Computed values

Ca5P8 (space group C2/m), at 600 K by r²SCAN => 50% thermal conductivity accumulation frequency at 100 nm grain size 85 cm-1, 90% thermal conductivity accumulation frequency at 100 nm grain size 198 cm-1
Ba2Pd (space group Pnma) by r²SCAN => number of 5p electrons per barium atom in filled states 6.0, barycentre of the filled part of the Ba 5p band referenced to the Fermi energy -14.36 eV, number of 4d electrons per palladium atom in filled states 9.7, barycentre of the filled part of the Pd 4d band referenced to the Fermi energy -2.69 eV
AuPdPtSn (space group I-4m2) by r²SCAN => electronic density of states N(EF) with SO coupling 0.51 per eV per atom
CuPd (110) coating on zircon-type YVO4 (110) by r²SCAN+rVV10 (remark: this method failed a lab check: a work of adhesion's change between two substrates) => ideal work of separation 0.83 J m⁻², work of adhesion (capped at twice the metal surface energy) 0.83 J m⁻², wetting angle 125 degrees
SrCa(O2)2 (space group C2/m), holes by r²SCAN+SOC => thermoelectric power at 900 K and a carrier density of 1e+18 cm⁻³ 836 uV/K, thermoelectric power at 900 K and a carrier density of 1e+19 cm⁻³ 638 uV/K, thermoelectric power at 900 K and a carrier density of 1e+20 cm⁻³ 439 uV/K, thermoelectric power at 900 K and a carrier density of 1e+21 cm⁻³ 242 uV/K
BeBrCl3Cu2 (space group Cm), -1.6% biaxial strain in the (010) plane by GFN1-xTB (tight binding) => frequency of the lowest Γ-point optical mode (negative values denote imaginary frequencies) 64.48 cm-1
BeC2CaO6 (110) (space group C2221) by r²SCAN => surface energy γ 0.71 J m⁻²
C9H12N2O6 (space group P1) by r²SCAN+rVV10 => me* at 19° from the (010) plane normal 4.0 m₀, electron effective mass at 18° from the a axis 29 m₀